First-principles data

r2SCAN meta-GGA predicts that B9C2N9 (R3m) has a volume of the conventional unit cell (hexagonal axes) of 352.2 Å³ and a number of formula units Z of 3.
r2SCAN+U gives YFe2O4 (P2/m) a volume of the conventional unit cell of 176.8 Å³ and a number of formula units Z of 2.
DFT (PBEsol) gives CrAlF5 (Immm) a volume of the conventional unit cell of 168.1 Å³, a number of atoms in the cell of 14 and a volume per atom of 12.01 Å³.
r2SCAN meta-GGA predicts that Sc6Rh2Ga (Immm) has a volume of the conventional unit cell of 736.2 Å³ and a number of atoms in the cell of 36.
r2SCAN+U gives Cs4Mn3F12 (P2/m) a volume of the conventional unit cell of 366.9 Å³, a number of atoms in the cell of 19 and a volume per atom of 19.31 Å³.
PET-OMat-S (machine-learned potential) gives ordered Mg0.5Cd0.5Se (P3m1) a volume of the conventional unit cell of 113.6 Å³ and a number of atoms in the cell of 4.
MACE-MPA-0 (machine-learned potential) gives Li2H6SeSO10 (P1) a volume of the conventional unit cell of 216.7 Å³ and a number of atoms in the cell of 20.
r2SCAN meta-GGA predicts that Ca2Al6O11 (C2/m) has a volume of the conventional unit cell of 755.4 Å³, a number of formula units Z of 4 and a volume per atom of 9.940 Å³.